At the HSE06+D3 level, an isolated sheet of STeW (space group Pm) (2 layers) shows a calculated lowest direct bandgap of 1.744 eV.

At the HSE06 level, Mo2O8PbSr (space group I-4) (+1.6% uniaxial strain along [001], other dimensions held) shows a calculated lowest direct bandgap of 4.781 eV, an E_strain of 0.835 meV atom⁻¹ and a tension-positive uniaxial stress of 1.485 GPa.

According to HSE12s, CdSeTe2Zn2 (space group P3m1) has a calculated lowest direct bandgap of 1.123 eV.

According to HSE06, AsBiO4 (space group I41/a) (-1.5% biaxial strain in the (110) plane, other dimensions held) has a calculated lowest direct bandgap of 4.608 eV.

According to LDA, GeMg2Se4 (space group I-42m) has a calculated lowest direct bandgap of 2.010 eV. Experiment gives GeMg2Se4 (orthorhombic, Pnma) a band gap of 2.02 eV (single crystal).

According to rev-vdW-DF2, AlSeCl (space group Pmmn) (at 1.5 GPa) has a calculated lowest direct bandgap of 1.355 eV.

At the HSE06 level, Ca3PbF8 (space group Pm-3m) (-0.8% biaxial strain in the (001) plane) shows a calculated lowest direct bandgap of 7.041 eV.

At the r²SCAN+D3(BJ) level, the ordered In0.2Ga0.4Al0.4P(100) surface (space group I-4m2) (5.9 Å film) shows a calculated lowest direct bandgap of 0.797 eV.